DFT results

Calculations on La₁₂Ru₆In in #204 with r²SCAN yield a PDOS(EF) of lanthanum 5d orbitals per eV per atom of La of 0.83, a PDOS(EF) of lanthanum 4f orbitals per eV per atom of La of 0.082, a PDOS(EF) of ruthenium 4d orbitals per eV per atom of Ru of 0.58, a PDOS(EF) of indium 5s orbitals per eV per atom of In of 0.080 and a PDOS(EF) of indium 5p orbitals per eV per atom of In of 0.56.